{"formula": "ScZn", "sg": "Fd-3m", "case": "on the lattice of LiZn", "xc": "WC", "computed bandgap [eV]": 0.0}